DFT results

1. Al₃Te₂Se₂ [C2/m, No. 12], +1.5% (100) biaxial strain: vdW-DF3-opt2 mean density of states in a window of roughly ±0.2 eV centred on E_F 0.233 states/eV per atom
2. zirconium ditelluride [R3̄m, No. 166], P = 4.5 GPa: r²SCAN+D3(BJ) mean density of states in a window of roughly ±0.2 eV centred on E_F 0.268 states/eV per atom, average Fermi velocity 5.850 10⁵ m/s
3. TaRu3Si2 [P4/mmm]: TPSS mean density of states in a window of roughly ±0.2 eV centred on E_F 0.543 states/eV per atom
4. AlNb2C2 [Immm], on the lattice of ZrNb2C2: MS1 mean density of states in a window of roughly ±0.2 eV centred on E_F 0.476 states/eV per atom
5. RuPdAs(110) surface [F4̄3m, No. 216], thickness t = 6.1 Å: r2SCAN meta-GGA mean density of states in a window of roughly ±0.2 eV centred on E_F 0.776 states/eV per atom
6. CaPt3P [I4mm]: optB88-vdW mean density of states in a window of roughly ±0.2 eV centred on E_F 0.603 states/eV per atom
7. ZrPt₇Ge₂(100) surface [I4/mmm, No. 139], thickness t = 4.0 Å: r2SCAN meta-GGA mean density of states in a window of roughly ±0.2 eV centred on E_F 0.625 states/eV per atom
8. WPt₄ [I4/m, No. 87], +1.2% (110) biaxial strain: DFT-LDA mean density of states in a window of roughly ±0.2 eV centred on E_F 0.870 states/eV per atom
9. Ti₂CuAl₃ [Pm, No. 6]: r2SCAN meta-GGA mean density of states in a window of roughly ±0.2 eV centred on E_F 0.503 states/eV per atom, directionally averaged bare plasma frequency 3.560 eV, product of resistivity and electron mean free path, averaged over directions 16.65 10⁻¹⁶ Ω m²
10. La₅Si [Cmmm, No. 65]: r²SCAN+D3(BJ)-ATM mean density of states in a window of roughly ±0.2 eV centred on E_F 1.207 states/eV per atom
11. YRu₂BP [Cmcm, No. 63]: HISS mean density of states in a window of roughly ±0.2 eV centred on E_F 0.320 states/eV per atom
12. Pt₂AuCu(101̄0) surface [R3̄m, No. 166], thickness t = 8.0 Å: r2SCAN meta-GGA mean density of states in a window of roughly ±0.2 eV centred on E_F 0.737 states/eV per atom
13. W₂AlC [P6₃/mmc, No. 194], -1.5% (101̄0) biaxial strain: optB88-vdW mean density of states in a window of roughly ±0.2 eV centred on E_F 0.620 states/eV per atom, E_strain 6.795 meV per atom, half-trace of the in-plane stress tensor (compression negative) -5.867 GPa
14. Co₄Ga₃Sn [P4/mmm, No. 123]: r2SCAN meta-GGA mean density of states in a window of roughly ±0.2 eV centred on E_F 0.528 states/eV per atom
15. Co₃Si [P6₃/mmc, No. 194], ε_biax = +3% in the (101̄0) plane, all other strains zero: DFT (PBEsol) mean density of states in a window of roughly ±0.2 eV centred on E_F 1.260 states/eV per atom, E_strain 34.17 meV per atom, half-trace of the in-plane stress tensor (compression negative) 16.63 GPa
16. Rh₂Cu₃Pt₃ [C222, No. 21]: r2SCAN meta-GGA mean density of states in a window of roughly ±0.2 eV centred on E_F 1.139 states/eV per atom
17. titanium monosulfide [P6̄2m, No. 189]: TASK mean density of states in a window of roughly ±0.2 eV centred on E_F 0.573 states/eV per atom
18. Pt₃Ni₅ [R3m, No. 160]: DFT (PBEsol) mean density of states in a window of roughly ±0.2 eV centred on E_F 1.593 states/eV per atom, spin polarisation near the Fermi level -67.71 %, largest atomic spin magnetic moment 0.798 Bohr magnetons
19. NiSbTe [P213], (001) surface, 6.3 Å film: N12 mean density of states in a window of roughly ±0.2 eV centred on E_F 0.810 states/eV per atom
20. Zr5Mn3 [P4/mmm]: SCAN+rVV10 mean density of states in a window of roughly ±0.2 eV centred on E_F 0.907 states/eV per atom
21. Ti₅MoCu₂ [I4/mmm, No. 139]: DFT (PBEsol) mean density of states in a window of roughly ±0.2 eV centred on E_F 1.304 states/eV per atom
22. Ge₃Si₂C [P3m1, No. 156], under +1.5% shear between [112̄0] and [0001]: r²SCAN+rVV10 mean density of states in a window of roughly ±0.2 eV centred on E_F 0.097 states/eV per atom
23. MgTaCo4Ga2 [P4/mmm]: DFT (PBEsol) mean density of states in a window of roughly ±0.2 eV centred on E_F 0.620 states/eV per atom, spin polarisation near the Fermi level 47.58 %, largest atomic spin magnetic moment 0.311 Bohr magnetons
24. RhZn₂Ga [P2₁/m, No. 11]: TM mean density of states in a window of roughly ±0.2 eV centred on E_F 0.378 states/eV per atom
25. CoSc₂O [R3̄m, No. 166], uniaxial [0001] strain of -1%: DFT-LDA mean density of states in a window of roughly ±0.2 eV centred on E_F 0.682 states/eV per atom, average Fermi velocity 3.155 10⁵ m/s
26. La₃Sb₂S [P3̄m1, No. 164]: DFT (PBEsol) mean density of states in a window of roughly ±0.2 eV centred on E_F 0.370 states/eV per atom
27. TaNbCo₂ [P2₁/m, No. 11]: DFT-LDA mean density of states in a window of roughly ±0.2 eV centred on E_F 0.659 states/eV per atom
28. V₅Mo₃ [P4/mmm, No. 123]: optB86b-vdW mean density of states in a window of roughly ±0.2 eV centred on E_F 1.041 states/eV per atom
29. NbIr2Cu, (100) film, about 8 Å thick ({110} on the underlying tetragonal axes): HSE06 hybrid DFT mean density of states in a window of roughly ±0.2 eV centred on E_F 0.548 states/eV per atom
30. CrRh [R3̄m, No. 166]: SCAN (remark: not the ground state; doubtful) mean density of states in a window of roughly ±0.2 eV centred on E_F 1.054 states/eV per atom, average Fermi velocity 4.350 10⁵ m/s
31. Cr2Mn3Al [P4/mmm], +3% biaxial strain in the (001) plane, other dimensions held: HSEsol mean density of states in a window of roughly ±0.2 eV centred on E_F 0.185 states/eV per atom, E_strain 40.58 meV per atom, half-trace of the in-plane stress tensor (compression negative) 18.80 GPa
32. FeCo₂PtN [P4/mmm, No. 123], P = 12 GPa: r2SCAN meta-GGA mean density of states in a window of roughly ±0.2 eV centred on E_F 0.509 states/eV per atom, spin polarisation near the Fermi level -66.13 %, largest atomic spin magnetic moment 2.883 Bohr magnetons